First-principles data

Q: What does r2SCAN give for GeHf2O6 [P-1, No. 2]?
A: The density is 9.07 g/cm3, the E_compound − E_competing phases is 35 meV/atom and the cohesive energy per atom is 6.86 eV/atom.

Task: estimate the r2SCAN result for LaMo3N5 [Pm].
Answer: density 7.44 g/cm3, E_compound − E_competing phases 18 meV/atom, cohesive energy per atom 5.85 eV/atom and electronic density of states at the Fermi level N(EF) 0.29 per eV per atom

Task: estimate the r2SCAN+rVV10 result for 82Ta2O5·18Al2O3 glass (remark: a learned potential made the glass).
Answer: density 7.015 g/cm3, Young's modulus (Y) 92.220 GPa, average cation coordination number 5.422, average bond distance 1.934 Å and energy of formation -3.042 eV/atom

Q: What does r2SCAN give for AgCu2S4Sb [I-42m, No. 121]?
A: The density is 4.83 g/cm3, the E_compound − E_competing phases is 18 meV/atom and the cohesive energy per atom is 3.39 eV/atom.

Q: What does r2SCAN give for AgCdCuSe4Si [I-4, No. 82]?
A: The density is 5.45 g/cm3, the E_compound − E_competing phases is 11 meV/atom and the cohesive energy per atom is 3.28 eV/atom.

Task: estimate the r2SCAN result for CuLuNiZn [R3m, No. 160].
Answer: density 9.431 g/cm3, mean nearest-neighbor separation 2.499 Å, length of lattice vector a 4.137 Å, c-axis lattice parameter 12.92 Å and mean distance d_avg of the 14 nearest atoms from the Lu site 3.000 Å

Task: estimate the rev-vdW-DF2 result for Sc2C [P-3m1].
Answer: density 3.19 g/cm3, E_compound − E_competing phases 38 meV/atom and electronic density of states at the Fermi level N(EF) 0.98 per eV per atom

Task: estimate the r2SCAN+rVV10 result for 73.7HfO2·21.1ZrO2·5.3Al2O3 glass (remark: a learned potential made the glass).
Answer: density 8.247 g/cm3, Young's modulus (Y) 155.435 GPa, average cation coordination number 6.288, average bond distance 2.091 Å and energy of formation -3.680 eV/atom

Q: What does r2SCANh give for CdGe52Te [F-43m, No. 216]?
A: The density is 5.33 g/cm3.

Q: What does r2SCAN give for HgMg2Pb [Fm-3m, No. 225]?
A: The density is 8.251 g/cm3, the mean nearest-neighbor separation is 3.101 Å, the length of lattice vector a is 7.162 Å and the mean distance d_avg of the 8 nearest atoms from the Pb site is 3.101 Å.

Task: estimate the r2SCAN result for MgSe5Zn4 [P3m1, No. 156].
Answer: density 4.82 g/cm3, E_compound − E_competing phases 13 meV/atom and cohesive energy per atom 2.98 eV/atom

Task: estimate the r2SCAN+rVV10 result for 43.1Al2O3·19.5Y2O3·37.4HfO2 glass (remark: a learned potential made the glass).
Answer: density 5.392 g/cm3, Young's modulus (Y) 131.570 GPa, average cation coordination number 5.385, average bond distance 2.026 Å and energy of formation -3.507 eV/atom